1. CuAl2 with Bi on 6 of 16 Al sites: DFT (r2SCAN) (remark: it fails the test of stability) relative formation volume -2.31 %, formation enthalpy 0.0841 eV/atom, E(compound) − E(competing phases) 0.2439 eV/atom
2. doubly substituted AuSn (Au → Pd at 5 of 10 Au sites, Sn → Al at 2 of 10 Sn sites): DFT (r2SCAN) relative formation volume -0.908 %, formation enthalpy -0.406 eV/atom, E(compound) − E(competing phases) 0.049 eV/atom